First-principles data

tetragonal Nb₄Rh₅Ta in P4/mmm was studied in r2SCAN, where its Ta 5d PDOS per atom integrated over occupied states equals 3.8, its centroid of the occupied Ta 5d PDOS (EF = 0) equals -2.74 eV, its Nb 4d PDOS per atom integrated over occupied states equals 4.1, its centroid of the occupied Nb 4d PDOS (EF = 0) equals -2.46 eV, its Rh 4d PDOS per atom integrated over occupied states equals 8.2 and its centroid of the occupied Rh 4d PDOS (EF = 0) equals -3.02 eV. Within r2SCAN+rVV10, orthorhombic La₂PbSb in Cmcm is found to have a La 5d PDOS per atom integrated over occupied states of 2.1, a La 4f PDOS per atom integrated over occupied states of 0.1, a centroid of the occupied La 4f PDOS (EF = 0) of -1.49 eV, a Pb 6s PDOS per atom integrated over occupied states of 1.5, a centroid of the occupied Pb 6s PDOS (EF = 0) of -8.45 eV and a Pb 6p PDOS per atom integrated over occupied states of 2.7. tetragonal In₉SnY₂ in P4/mmm was studied in r2SCAN, where its Sn 5s PDOS per atom integrated over occupied states equals 1.6, its centroid of the occupied Sn 5s PDOS (EF = 0) equals -6.37 eV, its Sn 5p PDOS per atom integrated over occupied states equals 2.2 and its centroid of the occupied Sn 5p PDOS (EF = 0) equals -3.48 eV. Within r2SCAN+U, triclinic BiCsCuF₆ in P1 is found to have a Cu 3d PDOS per atom integrated over occupied states of 9.1, an occupied Cu 3d band centre relative to the VBM of -2.56 eV, a F 2p PDOS per atom integrated over occupied states of 5.7 and an occupied F 2p band centre relative to the VBM of -2.47 eV. Within r2SCAN, CaZn3Al2 in Cmcm is found to have a Zn 3d PDOS per atom integrated over occupied states of 10, a centroid of the occupied Zn 3d PDOS (EF = 0) of -7.97 eV, an Al 3p PDOS per atom integrated over occupied states of 3.2 and a centroid of the occupied Al 3p PDOS (EF = 0) of -3.56 eV. Within r2SCAN+U, tetragonal FeO₄Rb₂Tl in I4̄ is found to have a Rb 4p PDOS per atom integrated over occupied states of 5.9, an occupied Rb 4p band centre relative to the VBM of -9.88 eV, a Tl 6s PDOS per atom integrated over occupied states of 0.8, an occupied Tl 6s band centre relative to the VBM of -5.40 eV, a Tl 6p PDOS per atom integrated over occupied states of 0.8 and an occupied Tl 6p band centre relative to the VBM of -2.84 eV. Within r2SCAN+rVV10, monoclinic Ba₄Br₂PtSe in P2/m is found to have a Ba 5p PDOS per atom integrated over occupied states of 6.0, a centroid of the occupied Ba 5p PDOS (EF = 0) of -14.63 eV, a Pt 5d PDOS per atom integrated over occupied states of 9.5, a centroid of the occupied Pt 5d PDOS (EF = 0) of -3.11 eV, a Se 4p PDOS per atom integrated over occupied states of 5.4 and a centroid of the occupied Se 4p PDOS (EF = 0) of -3.79 eV. rhombohedral AuBi₂Pd₃Sb₆ in R3̄ was studied in r2SCAN, where its Pd 4d PDOS per atom integrated over occupied states equals 9.2, its centroid of the occupied Pd 4d PDOS (EF = 0) equals -3.81 eV, its Au 5d PDOS per atom integrated over occupied states equals 9.5, its centroid of the occupied Au 5d PDOS (EF = 0) equals -5.39 eV, its Bi 6s PDOS per atom integrated over occupied states equals 1.8 and its centroid of the occupied Bi 6s PDOS (EF = 0) equals -11.02 eV. Within r2SCAN+rVV10, orthorhombic BaCuS₂TeY in Cmcm is found to have a Ba 5p PDOS per atom integrated over occupied states of 6.0, an occupied Ba 5p band centre relative to the VBM of -13.51 eV, an Y 4d PDOS per atom integrated over occupied states of 1.9, a Cu 3d PDOS per atom integrated over occupied states of 9.8, an occupied Cu 3d band centre relative to the VBM of -2.29 eV and a Te 5s PDOS per atom integrated over occupied states of 1.7. monoclinic CaLiNp₂O₈ in Cm was studied in r2SCAN+U, where its Np 6d PDOS per atom integrated over occupied states equals 1.6, its occupied Np 6d band centre relative to the VBM equals -3.59 eV, its Np 5f PDOS per atom integrated over occupied states equals 3.5, its occupied Np 5f band centre relative to the VBM equals -1.99 eV, its O 2p PDOS per atom integrated over occupied states equals 4.5 and its occupied O 2p band centre relative to the VBM equals -2.48 eV. rhombohedral Eu₂O₈SrV₂ in R3̄m was studied in r2SCAN, where its O 2p PDOS per atom integrated over occupied states equals 4.8 and its occupied O 2p band centre relative to the VBM equals -5.35 eV. orthorhombic Al₃Pt₂Y₃ in Pnma was studied in r2SCAN, where its Y 4d PDOS per atom integrated over occupied states equals 2.0, its centroid of the occupied Y 4d PDOS (EF = 0) equals -2.09 eV, its Pt 5d PDOS per atom integrated over occupied states equals 9.0, its centroid of the occupied Pt 5d PDOS (EF = 0) equals -3.89 eV, its Al 3p PDOS per atom integrated over occupied states equals 2.3 and its centroid of the occupied Al 3p PDOS (EF = 0) equals -2.48 eV. Within r2SCAN, tetragonal AlCaSi in I4₁md is found to have an Al 3p PDOS per atom integrated over occupied states of 2.5, a centroid of the occupied Al 3p PDOS (EF = 0) of -3.22 eV, a Si 3p PDOS per atom integrated over occupied states of 3.5 and a centroid of the occupied Si 3p PDOS (EF = 0) of -2.81 eV. Within r2SCAN+rVV10, Cs2BiGaBr6 in I4/m is found to have a Cs 5p PDOS per atom integrated over occupied states of 6.0, an occupied Cs 5p band centre relative to the VBM of -9.04 eV, a Bi 6s PDOS per atom integrated over occupied states of 2.0, an occupied Bi 6s band centre relative to the VBM of -11.27 eV, a Bi 6p PDOS per atom integrated over occupied states of 2.1 and a Ga 4s PDOS per atom integrated over occupied states of 1.8. Within r2SCAN, orthorhombic CaIn₄Ni₂Sr in Amm2 is found to have a Ni 3d PDOS per atom integrated over occupied states of 9.0, a centroid of the occupied Ni 3d PDOS (EF = 0) of -1.51 eV, an In 5s PDOS per atom integrated over occupied states of 1.3, a centroid of the occupied In 5s PDOS (EF = 0) of -5.67 eV, an In 5p PDOS per atom integrated over occupied states of 2.5 and a centroid of the occupied In 5p PDOS (EF = 0) of -2.62 eV. monoclinic CsNiPaTe₃ in P2₁/m was studied in r2SCAN+rVV10, where its Cs 5p PDOS per atom integrated over occupied states equals 6.0, its centroid of the occupied Cs 5p PDOS (EF = 0) equals -9.70 eV, its Ni 3d PDOS per atom integrated over occupied states equals 8.9, its centroid of the occupied Ni 3d PDOS (EF = 0) equals -1.73 eV, its Pa 6d PDOS per atom integrated over occupied states equals 3.1 and its Pa 5f PDOS per atom integrated over occupied states equals 1.7. Within r2SCAN, orthorhombic O₆PbV₂ in Pnma is found to have a Pb 6s PDOS per atom integrated over occupied states of 1.9, an occupied Pb 6s band centre relative to the VBM of -5.06 eV, a Pb 6p PDOS per atom integrated over occupied states of 0.7, an occupied Pb 6p band centre relative to the VBM of -3.58 eV, a V 3d PDOS per atom integrated over occupied states of 2.9 and an occupied V 3d band centre relative to the VBM of -3.50 eV. Within r2SCAN, trigonal Cu₃Ir₂Sc₄ in P3̄m1 is found to have a Sc 3d PDOS per atom integrated over occupied states of 1.9, a centroid of the occupied Sc 3d PDOS (EF = 0) of -2.54 eV, an Ir 5d PDOS per atom integrated over occupied states of 8.2, a centroid of the occupied Ir 5d PDOS (EF = 0) of -3.05 eV, a Cu 3d PDOS per atom integrated over occupied states of 9.7 and a centroid of the occupied Cu 3d PDOS (EF = 0) of -3.19 eV. monoclinic BrCl₄GaPb in C2/m was studied in r2SCAN+rVV10, where its Br 4p PDOS per atom integrated over occupied states equals 5.4, its occupied Br 4p band centre relative to the VBM equals -0.79 eV, its Cl 3p PDOS per atom integrated over occupied states equals 5.4 and its occupied Cl 3p band centre relative to the VBM equals -2.10 eV. Within r2SCAN, monoclinic Cu₂ScSi₃ in C2/m is found to have a Sc 3d PDOS per atom integrated over occupied states of 2.0, a centroid of the occupied Sc 3d PDOS (EF = 0) of -2.34 eV, a Cu 3d PDOS per atom integrated over occupied states of 9.7, a centroid of the occupied Cu 3d PDOS (EF = 0) of -4.41 eV, a Si 3p PDOS per atom integrated over occupied states of 3.1 and a centroid of the occupied Si 3p PDOS (EF = 0) of -4.13 eV. NaCdSe in P-1 was studied in r2SCAN+rVV10, where its Cd 4d PDOS per atom integrated over occupied states equals 10, its occupied Cd 4d band centre relative to the VBM equals -8.50 eV, its Se 4p PDOS per atom integrated over occupied states equals 5.3 and its occupied Se 4p band centre relative to the VBM equals -2.46 eV. Within r2SCAN+rVV10, trigonal Ag₄Cl₅Li in P3m1 is found to have an Ag 4d PDOS per atom integrated over occupied states of 9.9, an occupied Ag 4d band centre relative to the VBM of -2.26 eV, a Cl 3p PDOS per atom integrated over occupied states of 5.6 and an occupied Cl 3p band centre relative to the VBM of -3.41 eV. cubic HfZn₂₂ in Fd3̄m was studied in r2SCAN, where its Hf 5d PDOS per atom integrated over occupied states equals 4.3, its centroid of the occupied Hf 5d PDOS (EF = 0) equals -2.09 eV, its Zn 3d PDOS per atom integrated over occupied states equals 10 and its centroid of the occupied Zn 3d PDOS (EF = 0) equals -7.99 eV. orthorhombic HgNa₂Pb in Cmcm was studied in r2SCAN, where its Hg 5d PDOS per atom integrated over occupied states equals 9.9, its centroid of the occupied Hg 5d PDOS (EF = 0) equals -7.38 eV, its Pb 6s PDOS per atom integrated over occupied states equals 1.8, its centroid of the occupied Pb 6s PDOS (EF = 0) equals -8.22 eV, its Pb 6p PDOS per atom integrated over occupied states equals 3.6 and its centroid of the occupied Pb 6p PDOS (EF = 0) equals -1.36 eV. Ba2LaTaO6 in P21/c was studied in r2SCAN, where its Ta 5d PDOS per atom integrated over occupied states equals 2.4, its occupied Ta 5d band centre relative to the VBM equals -2.96 eV, its O 2p PDOS per atom integrated over occupied states equals 5.0 and its occupied O 2p band centre relative to the VBM equals -1.50 eV. Within r2SCAN, Zr2RhGa8 in P4/mmm is found to have a Ga 4p PDOS per atom integrated over occupied states of 2.0 and a centroid of the occupied Ga 4p PDOS (EF = 0) of -4.13 eV. triclinic C₂₀H₁₄CuN₁₀O₁₄S₄ in P1̄ was studied in r2SCAN+rVV10, where its Cu 3d PDOS per atom integrated over occupied states equals 9.2, its occupied Cu 3d band centre relative to the VBM equals -2.02 eV, its C 2p PDOS per atom integrated over occupied states equals 2.5, its occupied C 2p band centre relative to the VBM equals -5.30 eV, its O 2p PDOS per atom integrated over occupied states equals 4.4 and its occupied O 2p band centre relative to the VBM equals -3.88 eV. Within r2SCAN, rhombohedral AuNSc₃ in R3̄c is found to have a Sc 3d PDOS per atom integrated over occupied states of 1.8, a centroid of the occupied Sc 3d PDOS (EF = 0) of -2.05 eV, an Au 5d PDOS per atom integrated over occupied states of 9.5, a centroid of the occupied Au 5d PDOS (EF = 0) of -4.87 eV, a N 2p PDOS per atom integrated over occupied states of 4.3 and a centroid of the occupied N 2p PDOS (EF = 0) of -3.98 eV. Within r2SCAN, monoclinic AlMo₄V in C2/m is found to have a V 3d PDOS per atom integrated over occupied states of 3.8, a centroid of the occupied V 3d PDOS (EF = 0) of -1.74 eV, a Mo 4d PDOS per atom integrated over occupied states of 5.3, a centroid of the occupied Mo 4d PDOS (EF = 0) of -2.30 eV, an Al 3p PDOS per atom integrated over occupied states of 2.2 and a centroid of the occupied Al 3p PDOS (EF = 0) of -3.00 eV. monoclinic C₂₀H₈Cl₂N₄O₄ in P2₁/c was studied in r2SCAN+rVV10, where its C 2p PDOS per atom integrated over occupied states equals 2.5, its occupied C 2p band centre relative to the VBM equals -4.88 eV, its H 1s PDOS per atom integrated over occupied states equals 0.7, its occupied H 1s band centre relative to the VBM equals -5.45 eV, its O 2p PDOS per atom integrated over occupied states equals 4.6 and its occupied O 2p band centre relative to the VBM equals -3.32 eV. Within r2SCAN+rVV10, triclinic C₂H₁₂FeN₁₀O₆ in P1̄ is found to have a Fe 3d PDOS per atom integrated over occupied states of 5.9, a centroid of the occupied Fe 3d PDOS (EF = 0) of -4.57 eV, a C 2p PDOS per atom integrated over occupied states of 1.6, a centroid of the occupied C 2p PDOS (EF = 0) of -6.23 eV, an O 2p PDOS per atom integrated over occupied states of 5.0 and a centroid of the occupied O 2p PDOS (EF = 0) of -6.03 eV. Within r2SCAN+rVV10, cubic Bi₁₂Pt₄Sr in Im3̄ is found to have a Pt 5d PDOS per atom integrated over occupied states of 9.0, a centroid of the occupied Pt 5d PDOS (EF = 0) of -3.70 eV, a Bi 6s PDOS per atom integrated over occupied states of 1.9, a centroid of the occupied Bi 6s PDOS (EF = 0) of -11.14 eV, a Bi 6p PDOS per atom integrated over occupied states of 3.2 and a centroid of the occupied Bi 6p PDOS (EF = 0) of -3.15 eV.